{"compound": "PdUSe₃", "space_group": "Pnma, #62", "method": "DFT-r2SCAN", "nearest neighbours (Pd–Se) [Å]": 2.49, "nearest neighbours (U–Se) [Å]": 2.88}
{"compound": "Hf2MnIn", "space_group": "P4/mmm", "system": "(110) surface, 6.6 Å film", "method": "DFT-r2SCAN", "surface energy [J/m2]": 1.83}
{"compound": "ZrRuZn₄", "space_group": "F4̄3m, #216", "system": "(110)-oriented surface", "method": "DFT-r2SCAN", "work function [eV]": 4.34}
{"compound": "La3Ga2", "space_group": "I4/mmm", "system": "+3% biaxial strain in the (001) plane, other dimensions held", "method": "DFT-r2SCAN", "density of states within about 0.2 eV of the Fermi level [states/eV per atom]": 1.232, "energy relative to the unstrained cell [meV/atom]": 13.86, "mean in-plane stress, positive in tension [GPa]": 2.377}
{"compound": "BiTeS₂", "space_group": "C2, #5", "method": "PET-OMat-S+D3(BJ) (machine-learned potential)", "remark": "without LO-TO splitting", "highest zone-center phonon frequency [cm-1]": 300}
{"compound": "TiCoSi", "space_group": "P6̄2m, #189", "system": "(101̄0) plane strained biaxially by -4.5%", "method": "MACE-MPA-0 (machine-learned potential)", "energy relative to the unstrained cell [meV/atom]": 54.43, "mean in-plane stress, positive in tension [GPa]": -15.91}
{"compound": "RbNaZn2P2", "space_group": "P-3m1", "method": "r²SCAN+rVV10", "remark": "doubtful", "mean electron effective mass [m_e]": 0.50}
{"compound": "CuFeO(OH)₂F", "space_group": "P1, #1", "method": "r²SCAN+U+rVV10", "volume [Å³/atom]": 8.5}
{"compound": "V₂Ga₃Al₄", "space_group": "C2/m, #12", "method": "DFT-r2SCAN", "remark": "metallic, and in good metals electrons carry most of the heat", "bulk over shear modulus": 1.92, "longitudinal sound speed [km/s]": 6.23, "transverse sound speed [km/s]": 3.45, "mean sound speed [km/s]": 3.85, "Debye temperature [K]": 468, "minimum lattice thermal conductivity [W/(m K)]": 1.2}
{"compound": "Mg₂IrIn", "space_group": "P4/mmm, #123", "method": "DFT-r2SCAN", "field gradient Vzz (Mg) [×10²¹ V/m²]": 1.05, "field gradient's asymmetry (Mg)": 0.00, "quadrupole coupling size (Mg) [MHz]": 5.04, "highest NQR line (Mg) [MHz]": 1.51, "field gradient Vzz (In) [×10²¹ V/m²]": 3.01, "field gradient's asymmetry (In)": 0.00}
{"compound": "K3InV2O8", "space_group": "P-3m1", "method": "DFT-r2SCAN", "field gradient Vzz (In) [×10²¹ V/m²]": -1.39, "field gradient's asymmetry (In)": 0.00, "quadrupole coupling size (In) [MHz]": 25.9, "highest NQR line (In) [MHz]": 4.32, "field gradient Vzz (V) [×10²¹ V/m²]": -3.09, "field gradient's asymmetry (V)": 0.00}
{"compound": "PtGe₂", "space_group": "Pnnm, #58", "system": "temperature: 600 K", "method": "DFT-r2SCAN", "frequency below which heat is carried (50%) [cm-1]": 51, "frequency below which heat is carried (90%) [cm-1]": 111}
{"compound": "La₆As₅S", "space_group": "C2/m, #12", "method": "r²SCAN+rVV10", "elastic constant (C46) [GPa]": 20.0}
{"compound": "Cs₂RbFe(CN)₆", "space_group": "P2₁/c, #14", "system": "(001)-oriented surface, top layer N (out of CsN), then Cs (out of CsN) and C, from the bulk band edges", "method": "DFT-HSE06", "surface electron affinity [eV]": 3.73}
{"compound": "ZrNb₃O₆", "space_group": "R3̄, #148", "system": "temperature: 600 K", "method": "DFT-r2SCAN", "lattice thermal conductivity (a) [W/(m K)]": 5.3, "lattice thermal conductivity (b) [W/(m K)]": 5.3, "lattice thermal conductivity (c) [W/(m K)]": 6.2}
{"compound": "V2Mn5Co2Ga3", "space_group": "I4mm", "method": "DFT-r2SCAN", "bulk modulus [GPa]": 114}